{"compound": "IrSbTe4", "space_group": "P-1", "method": "r2SCAN+rVV10", "volume of the conventional unit cell [Å³]": 346.9, "number of atoms in the cell": 12}
{"compound": "Ga4Al2PAs5", "space_group": "Pmm2", "method": "PBEsol", "volume of the conventional unit cell (Z = 1) [Å³]": 267.5, "volume per atom [Å³]": 22.29}
{"compound": "WO3", "space_group": "P-42_1m", "method": "PET-MAD-S 1.6 (machine-learned potential)", "volume of the conventional unit cell (Z = 4) [Å³]": 222.7}
{"compound": "Pb5S3SeTe", "space_group": "R3m", "method": "SevenNet-l3i5 (machine-learned potential)", "volume of the conventional unit cell (hexagonal axes) [Å³]": 877.2, "number of formula units Z": 3}
{"compound": "Mn3ZnMgLiO8", "space_group": "R3m", "method": "PBEsol", "volume of the conventional unit cell (hexagonal axes) [Å³]": 410.8, "number of atoms in the cell": 42}
{"compound": "α″-Fe8N", "method": "r2SCAN", "volume of the conventional unit cell (18 atoms) [Å³]": 202.0, "volume per atom [Å³]": 11.22}
{"compound": "α-quartz SiO2", "method": "PET-MAD-S 1.6 (machine-learned potential)", "volume of the conventional unit cell [Å³]": 113.8, "number of formula units Z": 3, "volume per atom [Å³]": 12.65}
{"compound": "Ce2AuZnSi2", "space_group": "P-6m2", "method": "HSEsol", "remark": "doubtful", "volume of the conventional unit cell (6 atoms) [Å³]": 131.1}
{"compound": "NiTi2", "space_group": "Fm-3m", "method": "MEAM (force field)", "volume of the conventional unit cell [Å³]": 194.1, "number of atoms in the cell": 12}
{"compound": "half-Heusler SnAuSc", "method": "r2SCAN", "volume of the conventional unit cell [Å³]": 270.9, "number of atoms in the cell": 12}
{"compound": "pyrite-type OsS2", "space_group": "Pa-3", "method": "HSE06", "volume of the conventional unit cell (Z = 4) [Å³]": 176.0}
{"compound": "Na2Hg2CaBi2", "space_group": "R-3m", "method": "MACE-MPA-0 (machine-learned potential)", "volume of the conventional unit cell (hexagonal axes) [Å³]": 665.0, "number of atoms in the cell": 21}
{"compound": "Cu2RbKCl3Br3", "space_group": "Cm", "method": "PET-OMat-S (machine-learned potential)", "volume of the conventional unit cell [Å³]": 572.5, "number of atoms in the cell": 20}
{"compound": "AlSbO4", "space_group": "Cmmm", "method": "SevenNet-l3i5 (machine-learned potential)", "volume of the conventional unit cell (12 atoms) [Å³]": 126.5}
{"compound": "Heusler HfPd2Sn", "space_group": "Fm-3m", "method": "PBEsol", "volume of the conventional unit cell (Z = 4) [Å³]": 277.3, "volume per atom [Å³]": 17.33}
{"compound": "CsAuGe2Cl6", "space_group": "Pa-3", "method": "r2SCAN", "volume of the conventional unit cell (Z = 4) [Å³]": 1238}
{"compound": "Ti2ZnGa", "space_group": "P4/mmm", "method": "r2SCAN", "volume of the conventional unit cell [Å³]": 62.12, "number of formula units Z": 1}
{"compound": "HgMn3Se3Te", "space_group": "P3m1", "method": "r2SCAN+rVV10", "remark": "not the ground state", "volume of the conventional unit cell [Å³]": 221.1, "number of formula units Z": 1}
{"compound": "LiNi2FeO4", "space_group": "Pmm2", "method": "r2SCAN+U", "volume of the conventional unit cell [Å³]": 71.76, "number of formula units Z": 1}
{"compound": "Sn2ZnCoO6", "space_group": "R3", "method": "HISS", "volume of the conventional unit cell (hexagonal axes) [Å³]": 336.2, "number of atoms in the cell": 30}
{"compound": "BePN2", "space_group": "Aea2", "method": "r2SCAN", "volume of the conventional unit cell [Å³]": 291.2, "number of formula units Z": 8}
{"compound": "Ga4As3Sb", "space_group": "Pmm2", "method": "PBEsol", "volume of the conventional unit cell [Å³]": 192.7, "number of atoms in the cell": 8}
{"compound": "AlFe7N2", "space_group": "Fm-3m", "method": "r2SCAN", "volume of the conventional unit cell [Å³]": 436.4, "number of formula units Z": 4}
{"compound": "NiCo4Ru", "space_group": "P3m1", "method": "LDA", "volume of the conventional unit cell (Z = 1) [Å³]": 63.95}